Computed values

[r²SCAN] Mn4Pd7Au (space group P-1): energy above hull = 63 meV/atom, cohesive energy = 4.15 eV/atom, states at Fermi level = 0.44 per eV per atom, unenhanced Sommerfeld coefficient = 12.4 mJ/(mol K²), density = 10.64 g/cm³, formation energy with spin-orbit coupling = -0.396 eV/atom
[r2SCAN+rVV10] TlPbH2Cl8 (space group P-1): energy above hull = 83 meV/atom, cohesive energy = 2.54 eV/atom, states at Fermi level = 0.14 per eV per atom, unenhanced Sommerfeld coefficient = 4.0 mJ/(mol K²), density = 3.76 g/cm³, formation energy with spin-orbit coupling = -0.794 eV/atom
[PBEsol+DMFT at 600 K with a fixed double counting] AlV5Ti2 (space group P4/mmm): magnetic ions' share of the states at the poorer edge of the gap by DMFT, taken as 0 if there is no gap or a wide band sets it = 0.00 %, electronic heat capacity coefficient by DMFT = 54.4 mJ/(mol K²)
[r²SCAN] AuPtMgSc (space group F-43m): energy above hull = 22 meV/atom, cohesive energy = 4.65 eV/atom, states at Fermi level = 0.45 per eV per atom, unenhanced Sommerfeld coefficient = 4.28 mJ/(mol K²), density = 10.95 g/cm³, formation energy with spin-orbit coupling = -0.937 eV/atom